Simulation summary

At the r²SCAN + SOC level, SrPb2Br6·5H2O (C2/c) shows a spin-orbit-induced spin splitting in the valence band of 0.00 meV, a valence-band spin-splitting constant of 0.00 eV Å, a spin-orbit-induced spin splitting in the conduction band of 0.00 meV and a k-linear conduction-band spin-splitting coefficient of 0.00 eV Å.

At the r²SCAN + SOC level, cesium silver aluminum fluoride (CsAg2AlF6) (R-3) shows a spin-orbit-induced spin splitting in the valence band of 0.00 meV, a valence-band spin-splitting constant of 0.00 eV Å, a spin-orbit-induced spin splitting in the conduction band of 0.00 meV and a k-linear conduction-band spin-splitting coefficient of 0.00 eV Å.